r2SCAN+rVV10 predicts that the (20-21) facet of K5PS (P6_3/mmc) (remark: perhaps lowered by a distortion) has a surface formation energy of 0.31 J m-2. r2SCAN gives the (10-10) facet of FeCoAl3 (P3m1) a surface formation energy of 1.70 J m-2. PBEsol gives the (111) facet of ZnReSiO2N2 (Cm) (remark: may be polar) a surface formation energy of 1.66 J m-2. r2SCAN gives the (110) facet of Rb2NaRhF6 (Fm-3m) (6.0 Å thick) a surface formation energy of 0.52 J m-2.